DFT results

Task: estimate the a learned potential, on a structure that the potential relaxed and DFT didn't result for Pt4CdPbSi (P4/mmm).
Answer: equilibrium volume V0 from ML force field relaxation only (no DFT relaxation) 16.69 Å³/atom, MLIP formation energy (MLIP-relaxed structure, no DFT relaxation) -0.264 eV per atom and ML-potential decomposition energy (negative if stable, structure relaxed by the potential and not by DFT) 180 meV atom⁻¹

Q: What does a learned potential, on a structure that the potential relaxed and DFT didn't give for Nb₃ErC₄ (No. 166)?
A: The equilibrium volume V0 from ML force field relaxation only (no DFT relaxation) is 11.85 Å³/atom, the MLIP formation energy (MLIP-relaxed structure, no DFT relaxation) is -0.659 eV per atom and the ML-potential decomposition energy (negative if stable, structure relaxed by the potential and not by DFT) is -11 meV atom⁻¹.

Task: estimate the a learned potential, on a structure that the potential relaxed and DFT didn't result for IrLi₂P (No. 160).
Answer: equilibrium volume V0 from ML force field relaxation only (no DFT relaxation) 13.88 Å³/atom, MLIP formation energy (MLIP-relaxed structure, no DFT relaxation) -0.506 eV per atom and ML-potential decomposition energy (negative if stable, structure relaxed by the potential and not by DFT) 162 meV atom⁻¹

Task: estimate the a learned potential, on a structure that the potential relaxed and DFT didn't result for TlLaSe2 (P4/mmm).
Answer: equilibrium volume V0 from ML force field relaxation only (no DFT relaxation) 26.84 Å³/atom, MLIP formation energy (MLIP-relaxed structure, no DFT relaxation) -1.428 eV per atom and ML-potential decomposition energy (negative if stable, structure relaxed by the potential and not by DFT) 164 meV atom⁻¹

Q: What does a learned potential, on a structure that the potential relaxed and DFT didn't give for BiMg (No. 164)?
A: The equilibrium volume V0 from ML force field relaxation only (no DFT relaxation) is 28.53 Å³/atom, the MLIP formation energy (MLIP-relaxed structure, no DFT relaxation) is -0.217 eV per atom and the ML-potential decomposition energy (negative if stable, structure relaxed by the potential and not by DFT) is 48 meV atom⁻¹.

Q: What does a learned potential, on a structure that the potential relaxed and DFT didn't give for Y₂TlTe₆ (No. 139)?
A: The equilibrium volume V0 from ML force field relaxation only (no DFT relaxation) is 30.57 Å³/atom, the MLIP formation energy (MLIP-relaxed structure, no DFT relaxation) is -0.966 eV per atom and the ML-potential decomposition energy (negative if stable, structure relaxed by the potential and not by DFT) is 57 meV atom⁻¹.

Q: What does a learned potential, on a structure that the potential relaxed and DFT didn't give for AlGa₂Mo (No. 139)?
A: The equilibrium volume V0 from ML force field relaxation only (no DFT relaxation) is 14.83 Å³/atom, the MLIP formation energy (MLIP-relaxed structure, no DFT relaxation) is -0.157 eV per atom and the ML-potential decomposition energy (negative if stable, structure relaxed by the potential and not by DFT) is 87 meV atom⁻¹.

Q: What does a learned potential, on a structure that the potential relaxed and DFT didn't give for PbPt₄P₆ (No. 148)?
A: The equilibrium volume V0 from ML force field relaxation only (no DFT relaxation) is 16.86 Å³/atom, the MLIP formation energy (MLIP-relaxed structure, no DFT relaxation) is -0.604 eV per atom and the ML-potential decomposition energy (negative if stable, structure relaxed by the potential and not by DFT) is 54 meV atom⁻¹.